Calculated properties

crystal  space group  method  remark  result
Na₂InPb  F4̄3m, cubic  GGA-PBE  -  volume of the conventional unit cell (Z = 4) 459.6 Å³
TlTaS₃  Pnma, orthorhombic  revPBE  it relaxed far from the starting structure  volume of the unit cell 632.6 Å³; number of formula units Z 4
In₃AlSb₄  Amm2, orthorhombic  GGA-PBEsol  -  volume of the unit cell 531.6 Å³; number of formula units Z 2
CaY₂Pt₂Au  I4mm, tetragonal  HSE06  -  cell volume V 530.6 Å³; number of formula units Z 4
Ba₂BiTaO₆  R3̄, rhombohedral  GGA-PBEsol  -  volume of the conventional unit cell (hexagonal axes, Z = 3) 468.8 Å³
ZnRhCuSi  F4̄3m, cubic  GGA-PBEsol  -  unit cell volume 202.2 Å³; number of atoms in the cell 16
SbGaNAs  R3m, rhombohedral  GGA-PBE  -  volume of the unit cell (hexagonal axes) 261.0 Å³; number of atoms in the cell 12
TiAl  P-6m2  MEAM (force field)  -  unit cell volume (2 atoms) 33.53 Å³; volume per atom 16.76 Å³
In₂AlGaP₄  Pm, monoclinic  GFN1-xTB (tight binding)  -  unit cell volume 190.2 Å³; number of formula units Z 1
MnFeGe  Pmmn, orthorhombic  GGA-PBEsol  -  conventional cell volume (6 atoms) 75.61 Å³
Co₂Pt₇  P3̄1m, trigonal  HSE06  -  unit cell volume 132.7 Å³; number of formula units Z 1
BaInGeF  P3m1, trigonal  HSE06  -  unit cell volume 104.1 Å³; number of formula units Z 1; volume per atom 26.03 Å³